## Ti₄SnN₃ (P6₃/mmc)
r2SCAN results
cell volume (16 atoms): 189.0 Å³

## scandium orthoaluminate (ScAlO₃) (R3c)
PBE results
cell volume (hexagonal axes): 301.1 Å³
number of atoms in the cell: 30

## arsenolite (As4O6) (Fd-3m)
r2SCAN+rVV10 results
cell volume (Z = 8): 1300 Å³

## CuIn2SnO6 (P-6m2)
CHGNet 0.3.0 (machine-learned potential) results
cell volume (Z = 1): 130.3 Å³

## orthorhombic dicalcium stannide
r2SCAN results
cell volume: 382.8 Å³
number of atoms in the cell: 12
volume per atom: 31.90 Å³

## Sc2ZnGa8 (P4/mmm)
r2SCAN results
cell volume (11 atoms): 190.6 Å³

## AgCu₂SbS₄ (I-42m)
PET-MAD-S 1.6 (machine-learned potential) results
cell volume (16 atoms): 333.6 Å³
volume per atom: 20.85 Å³

## Al₃Sb₂As (Cmcm)
rSCAN results
cell volume (Z = 4): 519.0 Å³
volume per atom: 21.62 Å³